| formula | symmetry | functional | colour parameter L* | CIE a* | yellowness (b*) | C* (CIELAB color) |
|---|---|---|---|---|---|---|
| LaY2PdPt2Sn3 | Amm2, No. 38 | r2SCAN | 75 | 7 | 1 | 8 |